First-principles data

compound; space group; case; theory; remark; result
monoclinic Ca2GaIrO6; #14; -; r2SCAN meta-GGA; -; "number of 4s electrons per gallium atom in filled states 0.5; occupied Ga 4s band center relative to the valence band maximum -7.64 eV; number of 4p electrons per gallium atom in filled states 0.7; occupied Ga 4p band center relative to the valence band maximum -5.43 eV; number of 5d electrons per iridium atom in filled states 6.4; occupied Ir 5d band center relative to the valence band maximum -4.50 eV"
tetragonal Ti5WGa2; #139; -; LDA (VWN); doubtful: the average over energy may be far from the value at the Fermi level itself, and can even change the other way; density of states within about 0.2 eV of the Fermi energy 1.221 states/eV per atom
tetragonal Bi2O2Se; #139; uniaxial [100] strain of -0.8%; PET-OMat-S (machine-learned potential); -; "E(ε) − E(0) 0.515 meV atom⁻¹; axial stress under uniaxial loading (tensile positive) -0.979 GPa"
orthorhombic IrPdGe2; #26; -; r2SCAN meta-GGA; -; incompressibility 162 GPa